Calculated properties

Compound; Space group; Theory; Calculated band gap [eV]
BiMnPa₂O₈; I-4; HSE06; 1.92